DFT results

Within r²SCAN+rVV10, Ag4PbCd2SnS8 in No. 81 is found to have a net moment of 0.00 μB/formula unit.